Computed values

[r2SCAN+U] monoclinic BMn2O4 [P2_1/c, monoclinic]: electron mass (at 6° from the normal to the ab plane) = 6.8 m_e, electron mass (at 6° from a) = 16 m_e, electron mass (along b) = 35 m_e
[r2SCAN+U] orthorhombic Ba4FeO8Ru [Cmmm, orthorhombic]: electron mass (along c) = 1.1 m_e
[r2SCAN] hexagonal rubidium magnesium fluoride [P6_3/mmc, hexagonal]: electron mass (in the ab plane) = 0.49 m_e, electron mass (along c) = 0.48 m_e
[r2SCAN+rVV10] CsLiCl2 [C2/c]: electron mass (along b) = 0.40 m_e, electron mass (at 20° from the normal to the bc plane) = 0.45 m_e, electron mass (at 14° from [10−1]) = 0.49 m_e